DFT results

When Hf<sub>2</sub>Nb<sub>4</sub>Al<sub>3</sub>C<sub>3</sub> in C2/c is calculated with r²SCAN, the unit cell volume is 725.8 Å³, the number of formula units Z is 4 and the volume per atom is 15.12 Å³.

When ZrTi<sub>5</sub>Fe<sub>4</sub>Cu<sub>2</sub> in I4/mmm is calculated with PET-OMat-S (machine-learned potential), the unit cell volume is 335.4 Å³ and the number of formula units Z is 2.